{"formula": "CuLa4Sb4", "sg": "I-42m", "xc": "r2SCAN", "magnetic moment [μB per formula unit]": 0.00}
{"formula": "LuAlO3", "sg": "Ia-3", "xc": "r2SCAN", "magnetic moment [μB per formula unit]": 0.00}
{"formula": "Cr3GaC2", "sg": "P63/mmc", "xc": "PBEsol", "magnetic moment [μB per formula unit]": 1.49}
{"formula": "AsRuS", "sg": "Fdd2", "xc": "r2SCAN", "magnetic moment [μB per formula unit]": 0.00}